Computed values

Ag₃KS₂ in Fd3̄m, #227 | DFT-r2SCAN | unit cell volume 2253 Å³ | number of formula units Z 16